Computed values

Task: estimate the PBEsol result for NbMo5 (#12).
Answer: average volume per atom 15.7 Å³/atom

Task: estimate the HSE06 result for CsAgPo (#129) (under biaxial strain of +2% in the (001) plane).
Answer: cell length a 5.299 angstrom, lattice constant c 8.466 angstrom, mass per unit volume 6.283 g cm⁻³, mean nearest-neighbour (NN) spacing 3.311 angstrom, shortest Ag nearest-neighbour distance 3.061 angstrom and maximum first-shell bond length around silver 3.061 angstrom

Task: estimate the SOGGA result for the point defect Ir_Ni in B2 NiAl (1 of 16 replaced).
Answer: DOS within ~0.4 eV of E_F 0.437 states/eV per atom

Task: estimate the r2SCAN result for Rb2TlPbF6 (#5).
Answer: calculated minimum direct band gap 0.45 eV and calculated band gap with SOC 0.00 eV

Task: estimate the r²SCAN+rVV10 result for Cd2SnGeAs4 (I-4).
Answer: magnetization M 0.00 μ_B/atom

Q: What does r2SCAN give for Y13Co2 (#2)?
A: The largest atomic magnetic moment is 0.22 μ_B, the magnetic polarization J is 0.00 T, the magnitude of the spin polarisation of the Fermi-level density of states is 0.00 % and the energy change from FM to the most stable non-FM ordering is -7 meV per magnetic atom.

Q: What does r2SCAN give for LiAg2RhBr6 (#146)?
A: The r2SCAN gap without SOC is 1.33 eV.

Task: estimate the r2SCAN result for TiFeCo6 (#123).
Answer: DOS at E_F 0.59 per eV per atom

Q: What does r2SCAN give for Sr2ZnSi2O7 (#113) (remark: signs depend on the cell's orientation)?
A: The d14 is 1.4 pC/N and the d36 is -1.7 pC/N.

Task: estimate the PBEsol result for Ge substituting for In (4-fold site) in In5S8 (I-4m2) (1 in 10).
Answer: cell length a 7.489 angstrom, lattice constant c 10.59 angstrom, average distance from the dopant site to its 4 nearest neighbors 2.283 angstrom and change in average atomic volume -2.107 %

Q: What does r2SCAN give for ScPd6In8 (#148)?
A: The CIELAB lightness L* is 81, the CIELAB a* is -2, the CIELAB b* is -3 and the C*_ab is 4.

Task: estimate the r²SCAN+rVV10 result for ZnCl2 (P42/nmc).
Answer: highest phonon frequency ω_max 322 cm⁻¹, highest zone-center longitudinal optical phonon frequency 319 cm⁻¹, centroid of the phonon DOS 174 cm⁻¹, Debye temperature θ_D from the average phonon frequency 334 K, maximum phonon gap width Δω_max 88 cm⁻¹ and vibrational energy at 0 K 32.4 meV atom⁻¹